Computed values

* La2MnPt4Ga3 (P-4m2): r2SCAN (remark: metallic, and in good metals electrons carry most of the heat) Debye characteristic temperature 151 K, minimum phonon thermal conductivity 0.45 W/(m K)